First-principles data

- orthorhombic intermetallic Mn₂CoSn₂ in Ibam, No. 72: r2SCAN meta-GGA conventional cell volume (20 atoms) 371.0 Å³
- KNaTa2Se6 in P4/mmm: r2SCAN meta-GGA unit cell volume 260.5 Å³, number of formula units Z 1, volume per atom 26.05 Å³
- monoclinic platinum telluride PtTe₅ in P2/m, No. 10: DFT (PBEsol) volume of the unit cell 169.4 Å³, number of atoms in the cell 6
- tetragonal Mn₂La₂O₃Se₂ in I4/mmm, No. 139: r2SCAN meta-GGA (remark: not the ground state) conventional cell volume 327.0 Å³, number of atoms in the cell 18, volume per atom 18.16 Å³
- orthorhombic yttrium rhodium silicide YRh₂Si₄ in Pnma, No. 62: r2SCAN meta-GGA conventional cell volume 434.3 Å³, number of atoms in the cell 28
- Sb2Te3 in R-3m: PET-OMat-S+D3(BJ) (machine-learned potential) volume of the unit cell (hexagonal axes, 15 atoms) 479.0 Å³
- orthorhombic tantalum silicide TaSi in Cmmm, No. 65: DFT (PBE) unit cell volume (Z = 2) 63.49 Å³
- Li4SrAs2 in R-3m: HSE06 hybrid DFT volume of the conventional unit cell (hexagonal axes, Z = 3) 400.0 Å³
- hexagonal ordered Al₀.₅In₀.₅N in P6̄m2, No. 187: vdW-DF-cx unit cell volume 69.40 Å³, number of atoms in the cell 4
- In5AlP4As2 in P3m1: DFT (PBEsol) conventional cell volume 305.1 Å³, number of formula units Z 1
- 1:2 ordered perovskite Ta₂MgBa₃O₉: DFT (PBEsol) volume of the unit cell (15 atoms) 202.4 Å³
- monoclinic PtCo₃GeSi₃ in Pm, No. 6: revPBE unit cell volume (8 atoms) 106.0 Å³
- rhombohedral lutetium osmium chloride Lu₂OsCl₂ in R3̄m, No. 166: r2SCAN+rVV10 volume of the conventional unit cell (hexagonal axes) 329.2 Å³, number of formula units Z 3, volume per atom 21.95 Å³
- tetragonal lead zinc tungsten oxide Pb₂ZnWO₆ in I4/m, No. 87: SevenNet-0 (machine-learned potential) unit cell volume (20 atoms) 267.1 Å³
- Co4HfZrSi4 in C2/m: r2SCAN meta-GGA cell volume (20 atoms) 263.4 Å³
- orthorhombic intermetallic TaRh in Pmma, No. 51: DFT (PBEsol) volume of the unit cell (Z = 6) 184.6 Å³
- trigonal intermetallic Pt₃Cu₂ in P3̄m1, No. 164: DFT (PBEsol) volume of the unit cell 68.80 Å³, number of atoms in the cell 5
- hexagonal Al₃BC in P6₃/mmc, No. 194: HSE06 hybrid DFT volume of the conventional unit cell 120.5 Å³, number of formula units Z 2
- Ti8ON4 in R-3m: r2SCAN meta-GGA unit cell volume (hexagonal axes, 39 atoms) 447.3 Å³
- rhombohedral intermetallic Ba₂RhCu₂ in R3̄m, No. 166: HSE06 hybrid DFT volume of the unit cell (hexagonal axes, 15 atoms) 478.9 Å³
- oxygen-deficient perovskite Mn₂Ca₂O₅ in Pbam, No. 55: PBE+U unit cell volume (Z = 2) 217.3 Å³
- rhombohedral cesium yttrium selenide CsYSe₂ in R3m, No. 160: DFT (PBEsol) volume of the unit cell (hexagonal axes) 374.5 Å³, number of atoms in the cell 12
- hexagonal niobium vanadium silicide Nb₂V₃Si in P6₃/mmc, No. 194: r2SCAN meta-GGA volume of the conventional unit cell (12 atoms) 175.8 Å³
- AuInTe4 in C2/m: HSE06 hybrid DFT volume of the unit cell 371.4 Å³, number of formula units Z 2
- double perovskite FeCoLa₂O₆ in R3̄, No. 148: DFT (PBE) volume of the unit cell (hexagonal axes) 348.9 Å³, number of atoms in the cell 30
- CaGd2ThAs4 in Cmmm: r2SCAN+rVV10 unit cell volume 419.0 Å³, number of atoms in the cell 16
- cubic intermetallic La₆PdNi₁₂Ag₄ in Im3̄m, No. 229: DFT (PBE) volume of the unit cell (46 atoms) 828.0 Å³
- SrHfO3 in Imma: DFT (PBE) unit-cell volume 280.9 Å³, number of atoms in the cell 20
- cubic HfSiO₄ in F4̄3m, No. 216: SevenNet-l3i5 (machine-learned potential) cell volume 561.2 Å³, number of atoms in the cell 24, volume per atom 23.38 Å³
- RhCo in Fd-3m: DFT-LDA volume of the unit cell (32 atoms) 380.7 Å³
- rhombohedral titanium tantalum carbide TiTaC₂ in R3̄m, No. 166: DFT (PBEsol) unit cell volume (hexagonal axes) 125.6 Å³, number of atoms in the cell 12
- hexagonal intermetallic Zr₂Ir₂GaAl in P6̄m2, No. 187: AM05 (remark: doubtful: it relaxed to a cell whose proportions differ from the given one's by over 8%) cell volume 98.27 Å³, number of formula units Z 1